Compound, Space group, System, Method, Result
Mg5Ni3O8, R-3m, at 300 K, r2SCAN+U, cubic forces at classical thermal displacements percent of harmonic 14; four phonon percent of heat carrying phonons scattering 5
MgZrPd2Sb2, I-42d, at 300 K, DFT (r2SCAN), cubic forces at classical thermal displacements percent of harmonic 16; four phonon percent of heat carrying phonons scattering 4; tunnelling percent of conductivity 2
BeZnSi2P4, "I-4, no. 82", 600 K, DFT (r2SCAN), cubic forces at classical thermal displacements percent of harmonic 20; four phonon percent of heat carrying phonons scattering 11; tunnelling percent of conductivity 1
CdCl2-type nickel dioxide, -, 600 K, r2SCAN+U+rVV10, cubic forces at classical thermal displacements percent of harmonic 16; four phonon percent of heat carrying phonons scattering 8; tunnelling percent of conductivity 0.00
Li2BaMg(PO4)2, P-3, at 600 K, DFT (r2SCAN), cubic forces at classical thermal displacements percent of harmonic 20; four phonon percent of heat carrying phonons scattering 17; tunnelling percent of conductivity 32
CuZnGaSe3 (copper zinc gallium selenide), "Cm, no. 8", 300 K, DFT (r2SCAN), cubic forces at classical thermal displacements percent of harmonic 21; four phonon percent of heat carrying phonons scattering 13; tunnelling percent of conductivity 1
brannerite-type MgV2O6, C2/m, at 600 K, DFT (r2SCAN), cubic forces at classical thermal displacements percent of harmonic 20; four phonon percent of heat carrying phonons scattering 16; tunnelling percent of conductivity 25
ZnAlON, "Pca21, no. 29", 300 K, DFT (r2SCAN), cubic forces at classical thermal displacements percent of harmonic 16; four phonon percent of heat carrying phonons scattering 7; tunnelling percent of conductivity 1
SrCaMgAs2 (strontium calcium magnesium arsenide), "Cmc21, no. 36", 600 K, r2SCAN+rVV10, cubic forces at classical thermal displacements percent of harmonic 24; four phonon percent of heat carrying phonons scattering 14; tunnelling percent of conductivity 13
Ba2BiCmO6, "P21/c, no. 14", 300 K, DFT (r2SCAN), cubic forces at classical thermal displacements percent of harmonic 17; four phonon percent of heat carrying phonons scattering 19; tunnelling percent of conductivity 24
rhombohedral graphite (C), R-3m, at 300 K, r2SCAN+rVV10, cubic forces at classical thermal displacements percent of harmonic 8; tunnelling percent of conductivity 0.00
TiAl3-type VPt3, -, 600 K, DFT (r2SCAN), cubic forces at classical thermal displacements percent of harmonic 22; four phonon percent of heat carrying phonons scattering 14; tunnelling percent of conductivity 5
Co3Cr4(PO4)6, "P-1, no. 2", 300 K, r2SCAN+U, cubic forces at classical thermal displacements percent of harmonic 13; four phonon percent of heat carrying phonons scattering 8; tunnelling percent of conductivity 8
ZnInAlSe4, I-4, at 600 K, r2SCAN+rVV10, cubic forces at classical thermal displacements percent of harmonic 26; four phonon percent of heat carrying phonons scattering 16; tunnelling percent of conductivity 4
YCrTiO5 (yttrium chromium titanium oxide), "Pbam, no. 55", 600 K, r2SCAN+U, cubic forces at classical thermal displacements percent of harmonic 20; four phonon percent of heat carrying phonons scattering 13; tunnelling percent of conductivity 31
ZnSiP, "C2/m, no. 12", 300 K, DFT (r2SCAN), cubic forces at classical thermal displacements percent of harmonic 17; four phonon percent of heat carrying phonons scattering 21; tunnelling percent of conductivity 1
β-ytterbium borate, -, 300 K, DFT (r2SCAN), cubic forces at classical thermal displacements percent of harmonic 14; four phonon percent of heat carrying phonons scattering 6; tunnelling percent of conductivity 5
Mg4SnGe (magnesium tin germanide), "R-3m, no. 166", 600 K, DFT (r2SCAN), cubic forces at classical thermal displacements percent of harmonic 30; four phonon percent of heat carrying phonons scattering 11; tunnelling percent of conductivity 9
La3Au3Bi4 intermetallic, "I-43d, no. 220", 300 K, r2SCAN+rVV10, cubic forces at classical thermal displacements percent of harmonic 20; four phonon percent of heat carrying phonons scattering 4; tunnelling percent of conductivity 8
KPd2O3 (potassium palladium oxide), "R-3m, no. 166", 600 K, DFT (r2SCAN), cubic forces at classical thermal displacements percent of harmonic 22; four phonon percent of heat carrying phonons scattering 17; tunnelling percent of conductivity 8
tetragonal diplatinum silicide, -, 300 K, DFT (r2SCAN), cubic forces at classical thermal displacements percent of harmonic 17; four phonon percent of heat carrying phonons scattering 17; tunnelling percent of conductivity 0.00
Ba2CaBi2 intermetallic, "Cmc21, no. 36", 300 K, r2SCAN+rVV10, cubic forces at classical thermal displacements percent of harmonic 19; four phonon percent of heat carrying phonons scattering 8; tunnelling percent of conductivity 6
bismuth tetratitanate, "C2/c, no. 15", 300 K, DFT (r2SCAN), cubic forces at classical thermal displacements percent of harmonic 14; four phonon percent of heat carrying phonons scattering 10; tunnelling percent of conductivity 36
Ti3W intermetallic, "Fm-3m, no. 225", 600 K, DFT (r2SCAN), cubic forces at classical thermal displacements percent of harmonic 23; four phonon percent of heat carrying phonons scattering 10; tunnelling percent of conductivity 11
Ba2Hf3S8, C2/m, at 600 K, r2SCAN+rVV10, cubic forces at classical thermal displacements percent of harmonic 26; four phonon percent of heat carrying phonons scattering 11; tunnelling percent of conductivity 15
Y3CrO6 (yttrium chromium oxide), "R-3, no. 148", 300 K, r2SCAN+U, cubic forces at classical thermal displacements percent of harmonic 14; four phonon percent of heat carrying phonons scattering 2; tunnelling percent of conductivity 3
thulium tantalate, "P2/c, no. 13", 300 K, DFT (r2SCAN), cubic forces at classical thermal displacements percent of harmonic 14; four phonon percent of heat carrying phonons scattering 5; tunnelling percent of conductivity 5
Na2MnSiO4, Pc, at 300 K, r2SCAN+U, cubic forces at classical thermal displacements percent of harmonic 17; four phonon percent of heat carrying phonons scattering 12; tunnelling percent of conductivity 8
RbCrCl3 (rubidium chromium chloride), "P-1, no. 2", 300 K, r2SCAN+U+rVV10, cubic forces at classical thermal displacements percent of harmonic 25; four phonon percent of heat carrying phonons scattering 18; tunnelling percent of conductivity 27
MnAl2TeO8, Cmmm, at 300 K, r2SCAN+U, cubic forces at classical thermal displacements percent of harmonic 11; four phonon percent of heat carrying phonons scattering 3; tunnelling percent of conductivity 1
CaLaAgTe2Se, "Cmcm, no. 63", 300 K, r2SCAN+rVV10, cubic forces at classical thermal displacements percent of harmonic 22; four phonon percent of heat carrying phonons scattering 15; tunnelling percent of conductivity 17
Ca2RuH6 (calcium ruthenium hydride), "Fm-3m, no. 225", 300 K, DFT (r2SCAN), cubic forces at classical thermal displacements percent of harmonic 18; tunnelling percent of conductivity 1